formula	space group	case	functional	remark	magnetic moment [μB/atom]
MnPdTe2 (manganese palladium telluride)	R3m, rhombohedral	ultrathin sheet, 2 layers	HSE	-	0.99
SrCuCrS3	Cmcm	spins parallel	PBEsol+U	-	0.50
AlSi3O2N4H	Amm2, orthorhombic	-	r²SCAN	-	0.00
CaIr2GaSi (calcium iridium gallium silicide)	-	(100) surface slab, about 8 Å thick (on the ordered crystal's own axes), with Eu for the outermost Ca	r²SCAN	-	0.70
NpPu3S4 (neptunium plutonium sulfide)	Pm-3m, cubic	-	r²SCAN	-	2.65
Cr-Pt-Zn compound CrPt2Zn	P4/mmm, tetragonal	-	BEEF-vdW	-	0.00
TlCoZrSe3	P21/m	-	r2SCAN+rVV10	-	0.00
Co-Ag-Cu compound Co2Ag3Cu3	Amm2, orthorhombic	+1.5% shear strain between [010] and [001]	r²SCAN	-	0.45
NaUO5P	C2/c, monoclinic	-	r2SCAN+U	-	0.00
Ag3Cr3TiS8 (silver chromium titanium sulfide)	Cm, monoclinic	-	r²SCAN	-	0.00
CdGa4Bi4S	R3m	-	r2SCAN+rVV10	-	0.00
Ca23Hf4MoO32 (calcium hafnium molybdenum oxide)	Cmmm, orthorhombic	-	r²SCAN	the magnetic order is undecided	0.03
SrPtGe2 (strontium platinum germanide)	Cmcm, orthorhombic	-	r²SCAN	-	0.00
chalcopyrite zinc tin nitride	-	-	r2SCAN+rVV10	-	0.00
NaTl2USe4	P2/m	-	r2SCAN+rVV10	-	0.00
Cs2CaCu3F12	R-3m	-	r²SCAN	-	0.08